PBEsol gives tetragonal ZrMo3C4 [I4/mmm] a conventional cell volume of 171.0 Å³ and a number of formula units Z of 2.

MACE-MPA-0 (machine-learned potential) predicts that monoclinic RbNaSb2S4 [C2] (remark: doubtful: it relaxed to a cell whose proportions differ from the given one's by over 8%) has a cell volume V of 498.5 Å³, a number of atoms in the cell of 16 and a volume per atom of 31.16 Å³.

PBEsol gives trigonal ZnSiN2 [P3m1] a unit cell volume of 41.70 Å³, a number of atoms in the cell of 4 and a volume per atom of 10.42 Å³.

r²SCAN predicts that rhombohedral CsCd(NO2)3 [R3] has a unit cell volume (hexagonal axes) of 486.4 Å³, a number of formula units Z of 3 and a volume per atom of 14.74 Å³.

r2SCANh gives AgBi2O2Br3 [I4/mmm] a volume of the conventional unit cell (Z = 2) of 364.2 Å³ and a volume per atom of 22.76 Å³.

r²SCAN gives cubic SrAgAl [P213] a unit cell volume of 328.7 Å³ and a number of formula units Z of 4.

r²SCAN predicts that rhombohedral BaPd12B6 [R-3m] has a volume of the unit cell (hexagonal axes, Z = 3) of 789.4 Å³.

r2SCAN+SOC predicts that HfTiNbGe [P4mm] has a conventional cell volume of 70.67 Å³, a number of atoms in the cell of 4 and a volume per atom of 17.67 Å³.